Simulation summary

At the SevenNet-l3i5 (machine-learned potential) level, orthorhombic TaRuIrCu [Pmmm, No. 47] (remark: doubtful: it relaxed to a cell whose proportions differ from the given one's by over 8%) shows a shear modulus (Hill average) of 66.24 GPa, a Young's modulus (Hill average) of 183.9 GPa, a Poisson's ratio (Hill average) of 0.388, a longitudinal speed of sound in a polycrystal of 4.883 km/s, a transverse speed of sound in a polycrystal of 2.087 km/s and an elastic Debye temperature of 286.8 K. According to DFT-r2SCAN, YCo3Ge2 [P6/mmm] has a bulk modulus of 166 GPa. At the DFT-r2SCAN level, tetragonal La₂AgGa₁₀ [I4/mmm, No. 139] shows a states at the Fermi level per eV per atom of its element (La 5d) of 0.32, a states at the Fermi level per eV per atom of its element (La 4f) of 0.13, a states at the Fermi level per eV per atom of its element (Ag 4d) of 0.039, a states at the Fermi level per eV per atom of its element (Ga 4s) of 0.053 and a states at the Fermi level per eV per atom of its element (Ga 4p) of 0.16. According to r²SCAN+U, SnW2O8 [C2/c] has a bulk modulus of 88 GPa.